Cs2BaInBi2 (space group Pmc21) was studied in r2SCAN+rVV10, where its ΔE_hull equals 33 meV/atom, its cohesive energy E_c equals 2.61 eV per atom, its density of states at the Fermi energy equals 0.17 per eV per atom, its bare electronic specific heat coefficient γ equals 2.34 mJ/(mol K²), its D_calc equals 6.18 g/cm3 and its formation energy with SOC equals -0.684 eV per atom. Within r2SCAN+U, Mg4MnO5 (space group No. 12) is found to have a heat capacity at constant volume (50 K) of 8 J/(mol K), a heat capacity at constant volume (100 K) of 51 J/(mol K), a heat capacity at constant volume (200 K) of 144 J/(mol K), a heat capacity at constant volume (298 K) of 190 J/(mol K), a heat capacity at constant volume (600 K) of 232 J/(mol K) and a heat capacity at constant volume (1000 K) of 243 J/(mol K). SrTb2S4 (space group No. 62) was studied in r2SCAN, where its phonon entropy at 50 K equals 25.9 J/(mol K), its phonon entropy at 100 K equals 80.5 J/(mol K), its phonon entropy at 200 K equals 171.5 J/(mol K), its phonon entropy at 298 K equals 234.5 J/(mol K), its phonon entropy at 600 K equals 352.1 J/(mol K) and its phonon entropy at 1000 K equals 440.3 J/(mol K). Within r2SCAN, Zr2CuGe (space group No. 11) is found to have a ΔE_hull of 60 meV/atom, a cohesive energy E_c of 5.37 eV per atom, a density of states at the Fermi energy of 0.75 per eV per atom, a bare electronic specific heat coefficient γ of 7.04 mJ/(mol K²) and a D_calc of 7.22 g/cm3. YbS2 (space group No. 2) was studied in r2SCAN, where its ΔE_hull equals 92 meV/atom, its cohesive energy E_c equals 4.29 eV per atom, its density of states at the Fermi energy equals 1.29 per eV per atom, its bare electronic specific heat coefficient γ equals 9.12 mJ/(mol K²), its D_calc equals 6.19 g/cm3 and its formation energy with SOC equals -1.661 eV per atom. Li2Ni19Si6O32 (space group No. 160) was studied in harmonic phonons (r2SCAN, with PBEsol+U's Born charges), where its vibrational entropy S_vib at 298 K (r2SCAN) equals 926 J/(mol K), its harmonic heat capacity C_V at 298 K (r2SCAN) equals 1068 J/(mol K), its r2SCAN wavenumber of the highest optical mode at Γ excluding the non-analytical term equals 1007 cm^-1, its softest unstable phonon frequency calculated with the r2SCAN functional (negative, or 0 if there is none) equals 0 cm^-1, its lowest zone-center optical phonon frequency from r2SCAN (imaginary modes shown as negative) equals 69 cm^-1 and its mean vibrational frequency from the r²SCAN functional equals 404 cm^-1. Within a learned potential, harmonic, at constant volume, without any electrons' part, on a structure that the potential relaxed and DFT didn't, Mg2Ga2Te5 (space group No. 164) is found to have a harmonic phonon heat capacity at 298 K calculated with a machine-learned potential of 215.1 J/(mol K). K4CoO4 (space group P42/nmc) was studied in r2SCAN+U, where its heat capacity at constant volume (50 K) equals 54.9 J/(mol K), its heat capacity at constant volume (100 K) equals 117.9 J/(mol K), its heat capacity at constant volume (200 K) equals 172.8 J/(mol K), its heat capacity at constant volume (298 K) equals 195.3 J/(mol K), its heat capacity at constant volume (600 K) equals 216.0 J/(mol K) and its heat capacity at constant volume (1000 K) equals 221.4 J/(mol K). RhAsSe (space group No. 198) was studied in r2SCAN, where its phonon entropy at 50 K equals 4.2 J/(mol K), its phonon entropy at 100 K equals 21.0 J/(mol K), its phonon entropy at 200 K equals 57.0 J/(mol K), its phonon entropy at 298 K equals 83.4 J/(mol K), its phonon entropy at 600 K equals 133.2 J/(mol K) and its phonon entropy at 1000 K equals 171.0 J/(mol K). SnMoO4 (space group I41md) was studied in r2SCAN, where its ΔE_hull equals 72 meV/atom, its cohesive energy E_c equals 5.29 eV per atom, its density of states at the Fermi energy equals 0.12 per eV per atom, its bare electronic specific heat coefficient γ equals 1.68 mJ/(mol K²), its D_calc equals 6.55 g/cm3 and its formation energy with SOC equals -1.913 eV per atom. LaY3S6 (space group No. 11) was studied in r2SCAN, where its heat capacity at constant volume (50 K) equals 56 J/(mol K), its heat capacity at constant volume (100 K) equals 140 J/(mol K), its heat capacity at constant volume (200 K) equals 210 J/(mol K), its heat capacity at constant volume (298 K) equals 230 J/(mol K), its heat capacity at constant volume (600 K) equals 244 J/(mol K) and its heat capacity at constant volume (1000 K) equals 248 J/(mol K). A-site-ordered perovskite YbCu3Mn4O12 was studied in r2SCAN+U, where its ΔE_hull equals 13 meV/atom, its density of states at the Fermi energy equals 0.35 per eV per atom, its bare electronic specific heat coefficient γ equals 16.4 mJ/(mol K²), its D_calc equals 6.79 g/cm3 and its formation energy with SOC equals -1.803 eV per atom. Within r2SCAN, Tl2Cu2NpS4 (space group No. 12) is found to have a heat capacity at constant volume (50 K) of 96.3 J/(mol K), a heat capacity at constant volume (100 K) of 154.8 J/(mol K), a heat capacity at constant volume (200 K) of 200.7 J/(mol K), a heat capacity at constant volume (298 K) of 212.4 J/(mol K), a heat capacity at constant volume (600 K) of 221.4 J/(mol K) and a heat capacity at constant volume (1000 K) of 223.2 J/(mol K). Within r2SCAN, CaTiIr2Ge (space group I-4m2) is found to have a ΔE_hull of 85 meV/atom, a cohesive energy E_c of 5.73 eV per atom, a density of states at the Fermi energy of 0.65 per eV per atom, a bare electronic specific heat coefficient γ of 7.65 mJ/(mol K²), a D_calc of 9.79 g/cm3 and a formation energy with SOC of -0.743 eV per atom. Pt15AlSn4 (space group P4/mmm) was studied in r2SCAN, where its ΔE_hull equals 0.0 meV/atom, its cohesive energy E_c equals 5.55 eV per atom, its density of states at the Fermi energy equals 0.31 per eV per atom, its bare electronic specific heat coefficient γ equals 14.8 mJ/(mol K²), its D_calc equals 17.8 g/cm3 and its formation energy with SOC equals -0.425 eV per atom. Ni2FeSi (space group No. 123) was studied in r2SCAN, where its ΔE_hull equals 84 meV/atom, its cohesive energy E_c equals 4.98 eV per atom, its density of states at the Fermi energy equals 0.35 per eV per atom, its bare electronic specific heat coefficient γ equals 3.32 mJ/(mol K²) and its D_calc equals 7.72 g/cm3. Within a learned potential, harmonic, on a structure that the potential relaxed and DFT didn't, ZnSnF4 (space group No. 36) is found to have an upper-to-lower edge frequency ratio of the lowest phonon band gap (machine-learning potential, 1 if no gap) of 1, a vibrational zero-point energy calculated with a machine learning force field of 42.0 meV/atom and a S_vib (298 K, MLIP) of 174.6 J/(mol K). IrWO6 (space group No. 14) was studied in r2SCAN, where its ΔE_hull equals 113 meV/atom, its cohesive energy E_c equals 5.42 eV per atom, its density of states at the Fermi energy equals 0.15 per eV per atom, its bare electronic specific heat coefficient γ equals 2.80 mJ/(mol K²), its D_calc equals 7.66 g/cm3 and its formation energy with SOC equals -1.410 eV per atom. Sc4CuRu3 (space group No. 229) was studied in PET-OMAD-S (machine-learned potential), where its orientation-averaged linear thermal expansion coefficient α_L(300 K) equals 9.947 10⁻⁶/K, its overall Grueneisen parameter (T = 300 K) equals 1.575, its heat capacity at constant pressure (300 K) equals 189.84 J/(mol K) and its S(298.15 K) equals 252.96 J/(mol K). Within r2SCAN, PdPtZn (space group I4mm) is found to have a ΔE_hull of 7 meV/atom, a cohesive energy E_c of 4.21 eV per atom, a density of states at the Fermi energy of 0.35 per eV per atom, a bare electronic specific heat coefficient γ of 2.46 mJ/(mol K²), a D_calc of 14.15 g/cm3 and a formation energy with SOC of -0.441 eV per atom. B11 TiAu (space group P4/nmm) (+1.6% uniaxial strain along [001]) was studied in PBEsol+DMFT, where its Sommerfeld coefficient γ equals 2.926 mJ/(mol K²). amorphous In0.68Mg0.18Al0.14O1.41 was studied in r2SCAN+rVV10 (remark: a learned potential made the glass), where its S_vib(300 K) equals 2.44 k_B per atom and its zero-point energy equals 66.0 meV/atom. Within r2SCAN+U, Ca2Cr2O7 (space group P-1) is found to have a heat capacity at constant volume (50 K) of 31 J/(mol K), a heat capacity at constant volume (100 K) of 91 J/(mol K), a heat capacity at constant volume (200 K) of 167 J/(mol K), a heat capacity at constant volume (298 K) of 207 J/(mol K), a heat capacity at constant volume (600 K) of 252 J/(mol K) and a heat capacity at constant volume (1000 K) of 265 J/(mol K). Within PBEsol+DMFT, TiMoN2 (space group P-6) (on the lattice of ZrMoN2) is found to have a Sommerfeld coefficient γ of 2.736 mJ/(mol K²).